Simulation summary

1. Ti4C2BiS (space group P-6m2, no. 187): r2SCAN meta-GGA L* value 76, color coordinate a* -1, CIELAB b* 9, colour coordinate C* (CIELAB) 9